Within r²SCAN with spin–orbit coupling, ThOs4P12 [Im-3] is found to have a hole-band spin splitting of 0.00 meV, a valence-band linear Rashba/Dresselhaus spin-splitting coefficient of 0.00 eV Å, a spin splitting of the conduction band of 0.00 meV and a k-linear conduction-band spin-splitting coefficient of 0.00 eV Å.
tetragonal NH4AgWS4 [I-4, #82] was studied in r²SCAN with spin–orbit coupling, where its hole-band spin splitting equals 13 meV, its spin splitting of the conduction band equals 0.00 meV and its k-linear conduction-band spin-splitting coefficient equals 0.11 eV Å.
Within r²SCAN with spin–orbit coupling, trigonal LaPtSbO6 [P312, #149] is found to have a hole-band spin splitting of 120 meV and a spin splitting of the conduction band of 130 meV.
monoclinic K2ZnBr4 (potassium tetrabromozincate) [P21, #4] was studied in r²SCAN with spin–orbit coupling, where its hole-band spin splitting equals 0.00 meV, its valence-band linear Rashba/Dresselhaus spin-splitting coefficient equals 0.05 eV Å and its spin splitting of the conduction band equals 0.00 meV.
Within r²SCAN with spin–orbit coupling, orthorhombic Li2CdSnS4 [Pmn21, #31] is found to have a hole-band spin splitting of 0.00 meV, a valence-band linear Rashba/Dresselhaus spin-splitting coefficient of 0.07 eV Å and a spin splitting of the conduction band of 0.00 meV.
Within r²SCAN with spin–orbit coupling, orthorhombic Mg2PdO4 [Cmmm, #65] is found to have a hole-band spin splitting of 0.00 meV, a valence-band linear Rashba/Dresselhaus spin-splitting coefficient of 0.00 eV Å, a spin splitting of the conduction band of 0.00 meV and a k-linear conduction-band spin-splitting coefficient of 0.00 eV Å.
orthorhombic Li(NH3)Cl (lithium chloride monoammoniate) [Cmc21, #36] was studied in r²SCAN with spin–orbit coupling, where its hole-band spin splitting equals 2 meV and its spin splitting of the conduction band equals 0.00 meV.
monoclinic Pa2H4Te3 [C2/m, #12] was studied in r²SCAN with spin–orbit coupling, where its hole-band spin splitting equals 0.00 meV, its valence-band linear Rashba/Dresselhaus spin-splitting coefficient equals 0.00 eV Å, its spin splitting of the conduction band equals 0.00 meV and its k-linear conduction-band spin-splitting coefficient equals 0.00 eV Å.
orthorhombic Sr2MgBi2 [Cmc21, #36] was studied in r²SCAN with spin–orbit coupling, where its hole-band spin splitting equals 56 meV, its valence-band linear Rashba/Dresselhaus spin-splitting coefficient equals 1.4 eV Å, its spin splitting of the conduction band equals 5 meV and its k-linear conduction-band spin-splitting coefficient equals 0.39 eV Å.
triclinic BaB2Te2S6 [P-1, #2] was studied in r²SCAN with spin–orbit coupling, where its hole-band spin splitting equals 0.00 meV, its valence-band linear Rashba/Dresselhaus spin-splitting coefficient equals 0.00 eV Å, its spin splitting of the conduction band equals 0.00 meV and its k-linear conduction-band spin-splitting coefficient equals 0.00 eV Å.
Within r²SCAN with spin–orbit coupling, hexagonal NaSrBi [P-62m, #189] is found to have a hole-band spin splitting of 0.00 meV and a spin splitting of the conduction band of 0.00 meV.
tetragonal Cs2BaSnO4 [I-4, #82] was studied in r²SCAN with spin–orbit coupling, where its hole-band spin splitting equals 46 meV, its valence-band linear Rashba/Dresselhaus spin-splitting coefficient equals 0.18 eV Å and its spin splitting of the conduction band equals 0.00 meV.
Within r²SCAN with spin–orbit coupling, orthorhombic Sn4OS3 [Pmn21, #31] is found to have a hole-band spin splitting of 0.00 meV, a spin splitting of the conduction band of 0.00 meV and a k-linear conduction-band spin-splitting coefficient of 0.11 eV Å.
Sr6N3Br2Cl [P-3m1] was studied in r²SCAN with spin–orbit coupling, where its hole-band spin splitting equals 0.00 meV, its valence-band linear Rashba/Dresselhaus spin-splitting coefficient equals 0.00 eV Å, its spin splitting of the conduction band equals 0.00 meV and its k-linear conduction-band spin-splitting coefficient equals 0.00 eV Å.
Within r²SCAN with spin–orbit coupling, 21H-SiC [P3m1] is found to have a hole-band spin splitting of 0.00 meV and a spin splitting of the conduction band of 0.00 meV.
Rb5Te3 [I4/m] was studied in r²SCAN with spin–orbit coupling, where its hole-band spin splitting equals 0.00 meV, its valence-band linear Rashba/Dresselhaus spin-splitting coefficient equals 0.00 eV Å, its spin splitting of the conduction band equals 0.00 meV and its k-linear conduction-band spin-splitting coefficient equals 0.00 eV Å.
orthorhombic BaZnS2 [Pnma, #62] was studied in r²SCAN with spin–orbit coupling, where its hole-band spin splitting equals 0.00 meV, its valence-band linear Rashba/Dresselhaus spin-splitting coefficient equals 0.00 eV Å, its spin splitting of the conduction band equals 0.00 meV and its k-linear conduction-band spin-splitting coefficient equals 0.00 eV Å.
Within r²SCAN with spin–orbit coupling, monoclinic CaOBr2 [Cm, #8] is found to have a hole-band spin splitting of 6 meV, a valence-band linear Rashba/Dresselhaus spin-splitting coefficient of 0.14 eV Å, a spin splitting of the conduction band of 4 meV and a k-linear conduction-band spin-splitting coefficient of 0.06 eV Å.
Within r²SCAN with spin–orbit coupling, triclinic C14H4S12 [P-1, #2] is found to have a hole-band spin splitting of 0.00 meV, a valence-band linear Rashba/Dresselhaus spin-splitting coefficient of 0.00 eV Å, a spin splitting of the conduction band of 0.00 meV and a k-linear conduction-band spin-splitting coefficient of 0.00 eV Å.
Within r²SCAN with spin–orbit coupling, monoclinic YSnF7 [P21/c, #14] is found to have a hole-band spin splitting of 0.00 meV, a valence-band linear Rashba/Dresselhaus spin-splitting coefficient of 0.00 eV Å, a spin splitting of the conduction band of 0.00 meV and a k-linear conduction-band spin-splitting coefficient of 0.00 eV Å.
Within r²SCAN with spin–orbit coupling, C14H4N4O2S2 [P21/c] is found to have a hole-band spin splitting of 0.00 meV, a valence-band linear Rashba/Dresselhaus spin-splitting coefficient of 0.00 eV Å, a spin splitting of the conduction band of 0.00 meV and a k-linear conduction-band spin-splitting coefficient of 0.00 eV Å.
Within r²SCAN with spin–orbit coupling, monoclinic La2YRhO6 [P21/c, #14] is found to have a hole-band spin splitting of 0.00 meV, a valence-band linear Rashba/Dresselhaus spin-splitting coefficient of 0.00 eV Å, a spin splitting of the conduction band of 0.00 meV and a k-linear conduction-band spin-splitting coefficient of 0.00 eV Å.
Within r²SCAN with spin–orbit coupling, triclinic C15H10N4 [P-1, #2] is found to have a hole-band spin splitting of 0.00 meV, a valence-band linear Rashba/Dresselhaus spin-splitting coefficient of 0.00 eV Å, a spin splitting of the conduction band of 0.00 meV and a k-linear conduction-band spin-splitting coefficient of 0.00 eV Å.
Within r²SCAN with spin–orbit coupling, BaSr(O2)2 [C2/m] is found to have a hole-band spin splitting of 0.00 meV, a valence-band linear Rashba/Dresselhaus spin-splitting coefficient of 0.00 eV Å, a spin splitting of the conduction band of 0.00 meV and a k-linear conduction-band spin-splitting coefficient of 0.00 eV Å.